formula & symmetry & method & Brillouin figure (n⁷p²/ρv)_max [10⁻⁹ m² s/kg] & orientation-averaged dn/dp [10⁻³ per GPa] & largest stress-optical coefficient [per TPa] & max. AOFM for longitudinal acoustic waves [10⁻¹⁵ s³/kg] \\
\hline
BaCa7Br8F8 & #25 & r2SCAN & 266.7 & 34.83 & 20.8 & 72.46 \\
Cs2MgH4 & #139 & r2SCAN+rVV10 & 224.9 & 27.52 & 8.1 & 19.23 \\
RbInSi2S6 & P32 & r2SCAN+rVV10 & 872.5 & 32.21 & 18.7 & 23.98 \\